Simulation summary

[PET-OMat-S+D3(BJ) (machine-learned potential)] C12H18Cd2Cl4N6S2 (space group No. 2): heat of formation = -0.30 eV per atom
[r²SCAN+rVV10] CsBaNbO4 (space group No. 11): energy separation between the two highest valence bands = 0.00 eV
[r²SCAN+rVV10] C12H12HoNaO12(001) (space group No. 20), terminated by O over O and O: γ_surf = 0.46 J m-2
[r²SCAN+rVV10] Rb2MgNp2Se6 (space group C2/m): spacing between the uppermost valence band and the next one of like spin = 0.00 eV
[r²SCAN+U] AgMnV2O7 (space group No. 5): magnetic moment per atom = 0.36 μB/atom
[r²SCAN with spin–orbit coupling] MnPd8Al2 (space group No. 71): E_MAE = 0.17 meV per magnetic atom, magnetocrystalline anisotropy field μ₀H_A = 1.3 T, dimensionless magnetic hardness (κ) = 1.39, theoretical (BH)_max = 22 kJ/m³, total spin magnetisation (μ₀M_spin) = 0.33 T
[r²SCAN+U shifted to the HSE06 gap] Li2CeNiO4 (space group I-4m2): RI at 589 nm (polarization ⊥ c) = 2.12, c-axis refractive index at 589 nm = 2.14
[r²SCAN+rVV10] BaCaCl4F16 (space group I-4): shear modulus G = 11 GPa, Young's modulus E = 29 GPa
[r²SCAN+rVV10 with HSE06 band edges] delta-germanium(IV) sulfide (space group No. 142), sulfur-on-germanium antisite defect (S_{Ge}): double donor level (2+/+) above E_v = 0.33 eV, double donor level (2+/+) below E_c = 3.02 eV, donor level (+/0) above E_v = 1.01 eV, donor level (+/0) below E_c = 2.35 eV, acceptor level (0/−) above E_v = 1.93 eV, acceptor level (0/−) below E_c = 1.43 eV
[r²SCAN] Cs2KCu2Br6 (space group No. 12): magnetic transition temperature (MFA) = 67 K, T_CW = 67 K, magnon bandwidth = 140 meV
[r²SCAN+rVV10] titanium tritelluride (space group No. 11): Ti-site V_zz = 1.11 ×10²¹ V/m², quadrupole asymmetry parameter for titanium = 0.25, modulus of the titanium nuclear quadrupole coupling e²Qq/h = 6.65 MHz, maximum titanium nuclear quadrupole resonance (NQR) frequency = 1.42 MHz
[r²SCAN+rVV10] NbReMo2Se8 (space group Pmm2), +3% biaxial strain in the (010) plane, other dimensions held (remark: without LO-TO splitting): maximum zone-center phonon frequency (no LO-TO splitting) = 312 cm⁻¹